DFT results

Calculations on AgPS₃ (space group #12) with r2SCAN yield an average phonon frequency of the Ag atoms of 60 1/cm, an average phonon frequency of the P atoms of 391 1/cm and an average phonon frequency of the S atoms of 242 1/cm.